Be24Ba8O31 [C2] by r2SCAN => conventional cell volume (Z = 2) 1381 Å³
Ga3Co8Fe4Si [Pm-3m] by r2SCAN => conventional cell volume (16 atoms) 180.3 Å³, volume per atom 11.27 Å³
Na2S2O7 [P-1] by r2SCAN => conventional cell volume (22 atoms) 279.0 Å³
WNbSrO6 [P4/mmm] by r2SCAN => conventional cell volume 241.6 Å³, number of formula units Z 2
Fe8Ga [R-3] by r2SCAN => conventional cell volume (hexagonal axes) 321.6 Å³, number of formula units Z 3
NbTi4N5 [R-3m] by r2SCAN => conventional cell volume (hexagonal axes) 293.1 Å³, number of formula units Z 3, volume per atom 9.769 Å³
Sn2BiNbO6 [R3] by rev-vdW-DF2 => conventional cell volume (hexagonal axes, Z = 3) 533.8 Å³, volume per atom 17.79 Å³
MoNbSiGe [Pmm2] by PET-OMAD-S (machine-learned potential) => conventional cell volume 126.0 Å³, number of formula units Z 2, volume per atom 15.75 Å³
RbCsSe [F-43m] by BEEF-vdW => conventional cell volume 597.6 Å³, number of atoms in the cell 12
La2Ag3Al [Cm] by PBEsol => conventional cell volume (12 atoms) 277.7 Å³
PdCl2 [Immm] by r2SCAN+rVV10 => conventional cell volume (6 atoms) 137.8 Å³
MgScAuPt [P4mm] by r2SCAN => conventional cell volume 70.62 Å³, number of formula units Z 1